Simulation summary

We ran PBEsol + SOC on rock-salt LaTe and found that its ⟨v_F²⟩^(1/2) is 0.65 ×10⁶ m/s, its Allen–Dynes logarithmically averaged phonon energy is 9.1 meV, its λ-weighted rms phonon frequency √⟨ω²⟩ is 11 meV, its EPC constant λ × second moment of the phonon energy ⟨ω²⟩ is 48 meV², its median phonon energy weighted by α²F(ω)/ω is 9.6 meV and its highest phonon energy ħω_max is 19 meV.
When Co4Nb2P3 [P-62m] is calculated with r²SCAN, the calculated energy gap Eg in the insulating spin channel is 0.31 eV.